Calculated properties

Compound & Space group & Method & Remark & Result \\
\hline
triclinic bikitaite (LiAlSi$_{2}$O$_{6}$·H$_{2}$O) & - & r²SCAN & signs depend on the cell's orientation & linear electro-optic coefficient r$_{12}$ -0.07 pm/V; linear electro-optic coefficient r$_{32}$ -0.06 pm/V; linear electro-optic coefficient r$_{43}$ -0.05 pm/V; linear electro-optic coefficient r$_{51}$ 0.03 pm/V; linear electro-optic coefficient r$_{22}$ 0.02 pm/V; linear electro-optic coefficient r$_{13}$ 0.00 pm/V \\
ScGe$_{2}$TaO$_{8}$ & I$\bar{4}$m2, no. 119 & r²SCAN & signs depend on the cell's orientation & linear electro-optic coefficient r$_{51}$ -2.22 pm/V; linear electro-optic coefficient r$_{13}$ -1.05 pm/V \\
TaSeO5 & P1 & r²SCAN & signs depend on the cell's orientation & linear electro-optic coefficient r$_{52}$ -0.42 pm/V; linear electro-optic coefficient r$_{61}$ -0.40 pm/V; linear electro-optic coefficient r$_{21}$ 0.23 pm/V; linear electro-optic coefficient r$_{31}$ 0.18 pm/V; linear electro-optic coefficient r$_{32}$ -0.15 pm/V; linear electro-optic coefficient r$_{13}$ -0.09 pm/V \\
YCa$_{2}$SbO$_{6}$ & R3, no. 146 & r²SCAN & signs depend on the cell's orientation & linear electro-optic coefficient r$_{33}$ 2.32 pm/V; linear electro-optic coefficient r$_{22}$ -0.57 pm/V; linear electro-optic coefficient r$_{41}$ 0.15 pm/V; linear electro-optic coefficient r$_{11}$ 0.13 pm/V; linear electro-optic coefficient r$_{51}$ -0.12 pm/V; linear electro-optic coefficient r$_{13}$ 0.03 pm/V \\
AlInSb$_{2}$ & I$\bar{4}$2d, no. 122 & r2SCAN and r2SCAN+rVV10 & signs depend on the cell's orientation & linear electro-optic coefficient r$_{63}$ -3.54 pm/V; linear electro-optic coefficient r$_{41}$ -3.30 pm/V \\
Y$_{15}$LaO$_{24}$ & C2, no. 5 & r²SCAN & signs depend on the cell's orientation & linear electro-optic coefficient r$_{32}$ 0.18 pm/V; linear electro-optic coefficient r$_{61}$ -0.17 pm/V; linear electro-optic coefficient r$_{22}$ 0.16 pm/V; linear electro-optic coefficient r$_{43}$ 0.09 pm/V; linear electro-optic coefficient r$_{12}$ -0.07 pm/V; linear electro-optic coefficient r$_{63}$ -0.05 pm/V \\
stillwellite-type BaBAsO$_{5}$ & - & r²SCAN & signs depend on the cell's orientation & linear electro-optic coefficient r$_{41}$ -0.62 pm/V; linear electro-optic coefficient r$_{11}$ 0.37 pm/V \\
Ga$_{3}$InN$_{4}$ & Cm, no. 8 & r²SCAN & signs depend on the cell's orientation & linear electro-optic coefficient r$_{62}$ -0.34 pm/V; linear electro-optic coefficient r$_{11}$ 0.33 pm/V; linear electro-optic coefficient r$_{53}$ 0.27 pm/V; linear electro-optic coefficient r$_{31}$ -0.06 pm/V \\
PdNa$_{2}$S$_{2}$ & Cmc2$_{1}$, no. 36 & r²SCAN & signs depend on the cell's orientation & linear electro-optic coefficient r$_{51}$ -3.44 pm/V; linear electro-optic coefficient r$_{33}$ 1.72 pm/V; linear electro-optic coefficient r$_{13}$ -1.48 pm/V; linear electro-optic coefficient r$_{23}$ -0.90 pm/V; linear electro-optic coefficient r$_{42}$ 0.18 pm/V \\
MoLa$_{2}$O$_{6}$ & I$\bar{4}$2m, no. 121 & r²SCAN & signs depend on the cell's orientation & linear electro-optic coefficient r$_{41}$ 2.25 pm/V; linear electro-optic coefficient r$_{63}$ 2.16 pm/V \\
Ca$_{4}$GeSe$_{5}$ & I4, no. 79 & r2SCAN and r2SCAN+rVV10 & signs depend on the cell's orientation & linear electro-optic coefficient r$_{33}$ -12.0 pm/V; linear electro-optic coefficient r$_{51}$ -4.72 pm/V; linear electro-optic coefficient r$_{13}$ -1.32 pm/V; linear electro-optic coefficient r$_{41}$ 0.59 pm/V \\
AlNb3(PO4)6 & R3 & r²SCAN & signs depend on the cell's orientation & linear electro-optic coefficient r$_{33}$ 2.06 pm/V; linear electro-optic coefficient r$_{11}$ 1.26 pm/V; linear electro-optic coefficient r$_{22}$ -0.74 pm/V; linear electro-optic coefficient r$_{13}$ -0.67 pm/V; linear electro-optic coefficient r$_{51}$ -0.22 pm/V; linear electro-optic coefficient r$_{41}$ -0.21 pm/V \\
SnZn$_{2}$S$_{4}$ & I$\bar{4}$2m, no. 121 & r²SCAN & signs depend on the cell's orientation & linear electro-optic coefficient r$_{63}$ 3.69 pm/V; linear electro-optic coefficient r$_{41}$ 3.33 pm/V \\
lisitsynite (KSi$_{2}$BO$_{6}$) & - & r²SCAN & signs depend on the cell's orientation & linear electro-optic coefficient r$_{52}$ 0.26 pm/V; linear electro-optic coefficient r$_{41}$ 0.24 pm/V; linear electro-optic coefficient r$_{63}$ 0.11 pm/V \\
La$_{2}$CaSe$_{4}$ & I$\bar{4}$2d, no. 122 & r2SCAN and r2SCAN+rVV10 & signs depend on the cell's orientation & linear electro-optic coefficient r$_{41}$ -0.80 pm/V; linear electro-optic coefficient r$_{63}$ -0.77 pm/V \\
TaCu$_{3}$TeSe$_{2}$S & Cm, no. 8 & r²SCAN & signs depend on the cell's orientation & linear electro-optic coefficient r$_{53}$ 0.53 pm/V; linear electro-optic coefficient r$_{31}$ 0.28 pm/V; linear electro-optic coefficient r$_{33}$ -0.06 pm/V; linear electro-optic coefficient r$_{11}$ 0.03 pm/V \\
Ga2Te2Se & Cc & r2SCAN and r2SCAN+rVV10 & signs depend on the cell's orientation & linear electro-optic coefficient r$_{21}$ 0.84 pm/V; linear electro-optic coefficient r$_{31}$ -0.68 pm/V; linear electro-optic coefficient r$_{53}$ 0.61 pm/V; linear electro-optic coefficient r$_{62}$ 0.58 pm/V \\
BaAg2SiSe3S & P1 & r2SCAN and r2SCAN+rVV10 & signs depend on the cell's orientation & linear electro-optic coefficient r$_{41}$ -0.40 pm/V; linear electro-optic coefficient r$_{42}$ 0.39 pm/V; linear electro-optic coefficient r$_{23}$ 0.38 pm/V; linear electro-optic coefficient r$_{63}$ -0.34 pm/V; linear electro-optic coefficient r$_{52}$ 0.26 pm/V; linear electro-optic coefficient r$_{51}$ -0.25 pm/V \\
LaYO$_{4}$ & Cm, no. 8 & r²SCAN & signs depend on the cell's orientation & linear electro-optic coefficient r$_{33}$ 0.66 pm/V; linear electro-optic coefficient r$_{23}$ -0.42 pm/V; linear electro-optic coefficient r$_{51}$ 0.42 pm/V; linear electro-optic coefficient r$_{11}$ -0.41 pm/V \\
Y$_{3}$NaSiS$_{7}$ & P6$_{3}$, no. 173 & r²SCAN & signs depend on the cell's orientation & linear electro-optic coefficient r$_{13}$ 2.03 pm/V; linear electro-optic coefficient r$_{33}$ -1.52 pm/V; linear electro-optic coefficient r$_{51}$ 0.38 pm/V; linear electro-optic coefficient r$_{41}$ -0.17 pm/V \\
Ga$_{2}$Li$_{2}$GeS$_{6}$ & Fdd2, no. 43 & r²SCAN & signs depend on the cell's orientation & linear electro-optic coefficient r$_{51}$ -2.35 pm/V; linear electro-optic coefficient r$_{33}$ 1.17 pm/V; linear electro-optic coefficient r$_{13}$ -1.12 pm/V; linear electro-optic coefficient r$_{23}$ 0.51 pm/V; linear electro-optic coefficient r$_{42}$ 0.45 pm/V \\
Ag$_{2}$SrSiSe$_{3}$S & P1, no. 1 & r2SCAN and r2SCAN+rVV10 & signs depend on the cell's orientation & linear electro-optic coefficient r$_{11}$ -1.93 pm/V; linear electro-optic coefficient r$_{43}$ 1.62 pm/V; linear electro-optic coefficient r$_{22}$ -1.59 pm/V; linear electro-optic coefficient r$_{32}$ 1.53 pm/V; linear electro-optic coefficient r$_{53}$ 1.09 pm/V; linear electro-optic coefficient r$_{21}$ 0.97 pm/V \\
TaHo$_{3}$O$_{7}$ & C222$_{1}$, no. 20 & r²SCAN & signs depend on the cell's orientation & linear electro-optic coefficient r$_{41}$ 0.72 pm/V; linear electro-optic coefficient r$_{63}$ -0.52 pm/V; linear electro-optic coefficient r$_{52}$ 0.07 pm/V \\
BiGeF$_{5}$ & P1, no. 1 & r²SCAN & signs depend on the cell's orientation & linear electro-optic coefficient r$_{32}$ 2.10 pm/V; linear electro-optic coefficient r$_{51}$ 2.04 pm/V; linear electro-optic coefficient r$_{41}$ -2.03 pm/V; linear electro-optic coefficient r$_{63}$ -1.86 pm/V; linear electro-optic coefficient r$_{12}$ 1.62 pm/V; linear electro-optic coefficient r$_{13}$ 1.52 pm/V \\